DFT results

shandite Co3InSnS2, (01-12) surface, outermost layer CoInSn, subsurface S, from the bulk band edges / r²SCAN / VBM depth below vacuum 4.32 eV
C5H10N7NaO2 [P-1], (010) surface, outermost layer H (out of CH), subsurface CN, H, half a plane of N, C, CH, H, N, H, C, C (out of CH) and H, from the bulk band edges / r2SCAN+rVV10 / VBM depth below vacuum 6.68 eV
SrCa2SnTe4 [P2/m], (10-1) surface, outermost layer CaSnTe2, subsurface SrCaTe2, from the bulk band edges / r2SCAN+rVV10 / VBM depth below vacuum 5.09 eV
CaZr4(PO4)6 [R-3], (01-12) surface, ending in P over O, from the bulk band edges / r²SCAN / VBM depth below vacuum 8.80 eV
YPS4 [I41/acd], (112) surface, outermost layer S, subsurface half a plane of S and S, from the bulk band edges / HSE / VBM depth below vacuum 7.21 eV
BiSbSe3 [Pnma], (102) surface, ending in Se over Bi, from the bulk band edges / r2SCAN+rVV10 / VBM depth below vacuum 5.35 eV
quadruple perovskite CaCu3Mn4O12 [Im-3], (310) surface, outermost layer O, subsurface 2 Mn (out of Cu2Mn2) and O, from the bulk band edges / r²SCAN / VBM depth below vacuum 5.68 eV
MgGa2SiN4 [I-42m], (102) surface / r²SCAN / VBM depth below vacuum 5.28 eV
BaCrO4 [Cmcm], (001) surface, 11.9 Å film / optB88-vdW / VBM depth below vacuum 6.82 eV
W5S7Se3 [Cm], sheet, 2 layers / r2SCAN+D3(BJ)-ATM+SOC (remark: doubtful) / VBM depth below vacuum 5.18 eV
MgTiIrAl [F-43m], (111) surface, ending in half a plane of Mg over Ti, from the bulk band edges / HSE / VBM depth below vacuum 3.69 eV
Cu2TiS3 [C2/m], (20-1) surface, outermost layer S, subsurface S and Ti, from the bulk band edges / HSE / VBM depth below vacuum 5.87 eV